Simulation summary

formula & symmetry & theory & result \\
\hline
Dy2Ni3B6 & Cmmm & r2SCAN & interband ε2 at 3 eV 12; interband ε2 at 5 eV 6.2 \\
La₆Zn₅ & Immm & r2SCAN & interband ε2 at 0.5 eV 80; interband ε2 at 0.75 eV 41; interband ε2 at 1 eV 27; interband ε2 at 1.25 eV 28; interband ε2 at 1.5 eV 27; interband ε2 at 2 eV 20 \\
YNi₆As₄ & P6̄m2 & r2SCAN & interband ε2 at 0.5 eV 90; interband ε2 at 0.75 eV 48; interband ε2 at 1 eV 32; interband ε2 at 1.25 eV 20; interband ε2 at 1.5 eV 15; interband ε2 at 2 eV 14 \\
CaAg11Al & C2/m & r2SCAN & interband ε2 at 0.5 eV 110; interband ε2 at 0.75 eV 64; interband ε2 at 1 eV 42; interband ε2 at 1.25 eV 24; interband ε2 at 1.5 eV 17; interband ε2 at 2 eV 7.5 \\
Mo₁₂Al₃Si & Pmmm & r2SCAN & interband ε2 at 0.5 eV 54; interband ε2 at 0.75 eV 56; interband ε2 at 1 eV 50; interband ε2 at 1.25 eV 45; interband ε2 at 1.5 eV 38; interband ε2 at 2 eV 31 \\
ScFeP & P6̄2m & r2SCAN & interband ε2 at 3 eV 13; interband ε2 at 5 eV 8.6 \\
SrAg₂SnSi & I4mm & r2SCAN & interband ε2 at 0.5 eV 27; interband ε2 at 0.75 eV 20; interband ε2 at 1 eV 14; interband ε2 at 1.25 eV 11; interband ε2 at 1.5 eV 8.8; interband ε2 at 2 eV 8.9 \\
Y₆RuGa₂ & P6̄2m & r2SCAN & interband ε2 at 3 eV 16; interband ε2 at 5 eV 7.5 \\
PdSe & P6₃/mmc & r2SCAN & interband ε2 at 3 eV 4.8; interband ε2 at 5 eV 4.7 \\
Y₅AuZn₄ & P4/mmm & r2SCAN & interband ε2 at 0.5 eV 34; interband ε2 at 0.75 eV 27; interband ε2 at 1 eV 20; interband ε2 at 1.25 eV 19; interband ε2 at 1.5 eV 20; interband ε2 at 2 eV 15 \\
Ca₂Ag₄InSn₃ & P4̄m2 & r2SCAN & interband ε2 at 0.5 eV 66; interband ε2 at 0.75 eV 40; interband ε2 at 1 eV 26; interband ε2 at 1.25 eV 15; interband ε2 at 1.5 eV 17; interband ε2 at 2 eV 9.2 \\
MgAuIn & P6̄2m & r2SCAN & interband ε2 at 0.5 eV 116; interband ε2 at 0.75 eV 69; interband ε2 at 1 eV 48; interband ε2 at 1.25 eV 31; interband ε2 at 1.5 eV 24; interband ε2 at 2 eV 20 \\
BaAuP & P63/mmc & r2SCAN+rVV10 & interband ε2 at 3 eV 8.7; interband ε2 at 5 eV 7.4 \\
MgAg₃Al₂ & P6₃/mmc & r2SCAN & interband ε2 at 0.5 eV 74; interband ε2 at 0.75 eV 75; interband ε2 at 1 eV 47; interband ε2 at 1.25 eV 24; interband ε2 at 1.5 eV 21; interband ε2 at 2 eV 19 \\
LaZrSe₃ & Cmcm & r2SCAN+rVV10 & interband ε2 at 3 eV 9.8; interband ε2 at 5 eV 8.8 \\
Ag₅ZnAl & Cmcm & r2SCAN & interband ε2 at 0.5 eV 74; interband ε2 at 0.75 eV 58; interband ε2 at 1 eV 42; interband ε2 at 1.25 eV 26; interband ε2 at 1.5 eV 20; interband ε2 at 2 eV 14 \\